Computed values

Compound & Symmetry & Functional & Remark & Result \\
\hline
rock-salt barium monoselenide & - & DFT (PBEsol) & - & conventional cell volume (Z = 4) 283.1 Å³; volume per atom 35.39 Å³ \\
orthorhombic Ti4N & Cmmm & HSE06 hybrid DFT & - & conventional cell volume 144.0 Å³; number of atoms in the cell 10 \\
Pb2HfO6 & Pnnm & HSE06 hybrid DFT & - & conventional cell volume 241.6 Å³; number of atoms in the cell 18 \\
rhombohedral dibarium nitride & R-3m & r2SCAN+D3(BJ) & - & conventional cell volume (hexagonal axes, 9 atoms) 311.9 Å³ \\
monoclinic YScAu4 & C2/m & vdW-DF-cx & - & conventional cell volume (12 atoms) 229.6 Å³; volume per atom 19.13 Å³ \\
orthorhombic Cs2CdSeS & Ima2 & DFT (PBEsol) & - & conventional cell volume (20 atoms) 711.0 Å³ \\
hexagonal Ni2NbSi & P63/mmc & r2SCAN meta-GGA & - & conventional cell volume (Z = 6) 300.0 Å³ \\
BaSmFe2O5 & P4/mmm & DFT (PBEsol) & - & conventional cell volume (9 atoms) 109.6 Å³ \\
tetragonal HfFe2In & P4/mmm & r2SCAN meta-GGA & doubtful & conventional cell volume (4 atoms) 65.94 Å³ \\
cubic HfZr3N4 & Pm-3m & PET-OMat-S (machine-learned potential) & - & conventional cell volume 96.08 Å³; number of formula units Z 1 \\
tetragonal Ba3Zr2SnO9 & P4/mmm & DFT (PBEsol) & - & conventional cell volume (Z = 1) 216.5 Å³ \\
wurtzite ZnS & P63mc & DFT (PBEsol) & - & conventional cell volume (4 atoms) 76.67 Å³; volume per atom 19.17 Å³ \\
orthorhombic CaYGaGe & Amm2 & r2SCAN meta-GGA & - & conventional cell volume (Z = 2) 192.6 Å³ \\
rock-salt caesium hydride & - & DFT-LDA & - & conventional cell volume (Z = 4) 225.7 Å³ \\
monoclinic PbGeBr4 & C2/m & rVV10 & - & conventional cell volume 392.4 Å³; number of formula units Z 2 \\
rhombohedral PtTe & R-3m & DFT (PBEsol) & - & conventional cell volume (hexagonal axes, 12 atoms) 268.0 Å³ \\
tetragonal LiHgPS4 & I-4 & r2SCAN meta-GGA & - & conventional cell volume 331.0 Å³; number of formula units Z 2 \\
tetragonal scandium orthotantalate & I-4m2 & AM05 & - & conventional cell volume 157.9 Å³; number of formula units Z 2 \\
orthorhombic Au3Cu5 & Cmmm & r2SCAN meta-GGA & - & conventional cell volume 221.2 Å³; number of atoms in the cell 16 \\
hexagonal ScNiGe & P63mc & SG4 & - & conventional cell volume (Z = 2) 91.19 Å³ \\
tetragonal cerium tetraboride & P4/mbm & r2SCAN+D3 & - & conventional cell volume (20 atoms) 207.6 Å³; volume per atom 10.38 Å³ \\
tetragonal Pb3SnSTe3 & P4/mmm & SevenNet-l3i5 (machine-learned potential) & - & conventional cell volume (Z = 1) 262.4 Å³ \\
ZrV2C & Cmcm & r2SCAN meta-GGA & - & conventional cell volume (16 atoms) 205.7 Å³ \\
tetragonal Nb2MnPd & I4/mmm & r2SCAN meta-GGA & - & conventional cell volume 132.2 Å³; number of atoms in the cell 8 \\